First-principles data

Q: What does r2SCAN with spin–orbit coupling give for MnW2VB4 in Pmm2, No. 25?
A: The vanadium orbital moment m_orb for S ∥ a is 0.001 μB, the manganese orbital moment m_orb for S ∥ a is 0.049 μB and the m_orb(Mn) for M ∥ b is 0.056 μB.

Task: estimate the r2SCAN with spin–orbit coupling result for CrRaN3 in P21/m, No. 11.
Answer: Cr orbital moment for magnetization along [1 0 0.16] -0.011 μB

Q: What does r2SCAN with spin–orbit coupling give for MoCaTlCl6 in P-31c, No. 163?
A: The orbital moment μL of Mo for spins parallel to the c axis is -0.058 μB and the Mo orbital magnetic moment (spin quantization axis along [1 −1 0]) is -0.059 μB.

Q: What does r2SCAN with spin–orbit coupling give for IrCoLa in C2/m, No. 12?
A: The m_orb(La) for M ∥ b is -0.002 μB and the m_orb(Co) for M ∥ b is 0.093 μB.

Task: estimate the r2SCAN with spin–orbit coupling result for Rh2CrMo in I4/mmm, No. 139.
Answer: orbital moment μL of Mo for spins parallel to the c axis -0.026 μB

Q: What does r2SCAN with spin–orbit coupling give for CaRh3C in Pm-3m?
A: The rhodium orbital moment m_orb for S ∥ a is 0.006 μB.

Task: estimate the r2SCAN with spin–orbit coupling result for InNiCoMn in F-43m, No. 216.
Answer: manganese orbital moment m_orb for S ∥ a 0.012 μB, cobalt orbital moment m_orb for S ∥ a 0.046 μB and nickel orbital moment m_orb for S ∥ a 0.022 μB

Q: What does r2SCAN with spin–orbit coupling give for Rh3Ni2W in Cmmm, No. 65?
A: The orbital moment μL of Ni for spins parallel to the c axis is 0.042 μB and the nickel orbital moment m_orb for S ∥ a is 0.037 μB.

Q: What does r2SCAN with spin–orbit coupling give for TaFeCoZn in F-43m?
A: The orbital moment μL of Fe for spins parallel to the c axis is 0.069 μB, the orbital moment μL of Co for spins parallel to the c axis is 0.085 μB and the cobalt orbital moment m_orb for S ∥ a is 0.063 μB.

Q: What does r2SCAN with spin–orbit coupling give for MnMgCu2S4 in I-42m, No. 121?
A: The orbital moment μL of Cu for spins parallel to the c axis is 0.030 μB and the copper orbital moment m_orb for S ∥ a is 0.029 μB.

Q: What does r2SCAN with spin–orbit coupling give for C8H9BCuF6N4 in P4/nbm?
A: The orbital moment μL of Cu for spins parallel to the c axis is 0.064 μB and the copper orbital moment m_orb for S ∥ a is 0.024 μB.

Q: What does r2SCAN with spin–orbit coupling give for Ca4MnTa3N8 in R-3m?
A: The orbital moment μL of Ta for spins parallel to the c axis is -0.003 μB and the Ta orbital magnetic moment (spin quantization axis along [210]) is -0.005 μB.

Q: What does r2SCAN with spin–orbit coupling give for Pd4Ni5Co2 in C2/m, No. 12?
A: The m_orb(Co) for M ∥ b is 0.085 μB.

Task: estimate the r2SCAN with spin–orbit coupling result for Ni9Y2Ca in R-3m, No. 166.
Answer: orbital moment μL of Y for spins parallel to the c axis -0.002 μB and yttrium orbital moment m_orb for S ∥ a -0.002 μB

Task: estimate the r2SCAN with spin–orbit coupling result for PdMnGe in P-62m, No. 189.
Answer: palladium orbital moment m_orb for S ∥ a 0.003 μB

Task: estimate the r2SCAN with spin–orbit coupling result for CoCrN2 in R3m.
Answer: orbital moment μL of Cr for spins parallel to the c axis -0.016 μB, cobalt orbital moment m_orb for S ∥ a 0.055 μB and chromium orbital moment m_orb for S ∥ a -0.015 μB

Q: What does r2SCAN with spin–orbit coupling give for Rh14NiMg in P4/mmm, No. 123?
A: The orbital moment μL of Ni for spins parallel to the c axis is 0.069 μB and the nickel orbital moment m_orb for S ∥ a is 0.055 μB.

Q: What does r2SCAN with spin–orbit coupling give for InCuCoTi in F-43m, No. 216?
A: The Co orbital magnetic moment (spin quantization axis along [1 −1 1]) is 0.057 μB, the Ti orbital magnetic moment (spin quantization axis along [110]) is -0.001 μB and the Co orbital magnetic moment (spin quantization axis along [110]) is 0.060 μB.

Task: estimate the r2SCAN with spin–orbit coupling result for CuNi6Ti in P4/mmm, No. 123.
Answer: orbital moment μL of Ti for spins parallel to the c axis -0.004 μB, orbital moment μL of Cu for spins parallel to the c axis 0.005 μB, titanium orbital moment m_orb for S ∥ a -0.004 μB and copper orbital moment m_orb for S ∥ a 0.003 μB

Task: estimate the r2SCAN with spin–orbit coupling result for Rh2CoScB in P4/mmm, No. 123.
Answer: orbital moment μL of Sc for spins parallel to the c axis -0.003 μB, orbital moment μL of Co for spins parallel to the c axis 0.068 μB and scandium orbital moment m_orb for S ∥ a -0.002 μB

Task: estimate the r2SCAN with spin–orbit coupling result for Pt6Ni5W in Immm, No. 71.
Answer: orbital moment μL of W for spins parallel to the c axis 0.004 μB

Q: What does r2SCAN with spin–orbit coupling give for Ni2CoMn in I4/mmm, No. 139?
A: The orbital moment μL of Co for spins parallel to the c axis is 0.072 μB, the orbital moment μL of Ni for spins parallel to the c axis is 0.038 μB, the cobalt orbital moment m_orb for S ∥ a is 0.076 μB and the nickel orbital moment m_orb for S ∥ a is 0.040 μB.

Task: estimate the r2SCAN with spin–orbit coupling result for A15 Cr3Si.
Answer: Cr orbital magnetic moment (spin quantization axis along [1 −1 −1]) -0.004 μB

Q: What does r2SCAN with spin–orbit coupling give for MnSrC in P4/nmm, No. 129?
A: The orbital moment μL of Mn for spins parallel to the c axis is 0.019 μB.

Q: What does r2SCAN with spin–orbit coupling give for FeHfAs in Pnma, No. 62?
A: The m_orb(Fe) for M ∥ b is 0.112 μB and the iron orbital moment m_orb for S ∥ a is 0.101 μB.

Task: estimate the r2SCAN with spin–orbit coupling result for CrV5 in Cmmm, No. 65.
Answer: orbital moment μL of Cr for spins parallel to the c axis -0.008 μB

Task: estimate the r2SCAN with spin–orbit coupling result for Rh9CrV2 in P4/mmm, No. 123.
Answer: orbital moment μL of V for spins parallel to the c axis -0.005 μB and vanadium orbital moment m_orb for S ∥ a -0.007 μB

Q: What does r2SCAN with spin–orbit coupling give for MoFe4Rh in F-43m?
A: The molybdenum orbital moment m_orb for S ∥ a is -0.037 μB, the iron orbital moment m_orb for S ∥ a is 0.063 μB and the rhodium orbital moment m_orb for S ∥ a is 0.063 μB.

Task: estimate the r2SCAN with spin–orbit coupling result for Sr2CoIr in R3m.
Answer: orbital moment μL of Co for spins parallel to the c axis 0.107 μB and cobalt orbital moment m_orb for S ∥ a 0.066 μB

Q: What does r2SCAN with spin–orbit coupling give for Fe8ScY3 in R3m, No. 160?
A: The scandium orbital moment m_orb for S ∥ a is -0.003 μB.

Task: estimate the r2SCAN with spin–orbit coupling result for InNi3 in P63/mmc, No. 194.
Answer: Ni orbital magnetic moment (spin quantization axis along [210]) 0.028 μB

Task: estimate the r2SCAN with spin–orbit coupling result for GaFe4Zr in F-43m, No. 216.
Answer: zirconium orbital moment m_orb for S ∥ a -0.018 μB and iron orbital moment m_orb for S ∥ a 0.043 μB